Simulation summary

Calculations on Hf2S in P63/mmc ([11-20] axis strained by +2.4%, remaining dimensions unchanged) with HSE yield a lowest q = 0 optical phonon frequency ν_opt (minus sign if imaginary) of 78.47 cm-1.
With r²SCAN+D3(BJ)-ATM, we obtain for Cd2ThS4 in Cmmm a lowest q = 0 optical phonon frequency ν_opt (minus sign if imaginary) of 24.77 cm-1.
With r²SCAN, we obtain for CaHgZn2Te4 in I-4 a lowest q = 0 optical phonon frequency ν_opt (minus sign if imaginary) of 30.87 cm-1, a directionally averaged lattice thermal conductivity κ_L at room temperature of 0.789 W m⁻¹ K⁻¹, a lattice thermal conductivity κ_⊥ (normal to c) at room temperature of 0.850 W m⁻¹ K⁻¹, a lattice thermal conductivity in the c direction at room temperature of 0.667 W m⁻¹ K⁻¹ and a mean phonon thermal conductivity κ_ph at room temperature, excluding phonon-isotope scattering of 0.793 W m⁻¹ K⁻¹.
With HSE, we obtain for CaAlGa3O7 in P1 (+1% uniaxial strain along [010]) a lowest q = 0 optical phonon frequency ν_opt (minus sign if imaginary) of 90.50 cm-1.